Calculated properties

At the LAK level, V2SnO6 (space group P-31m, no. 162) (opposite spins on successive (11-20) layers) (remark: doubtful: it includes the strain energy of another functional's geometry) shows an energy relative to the ferromagnetic start of 188.6 meV per V atom.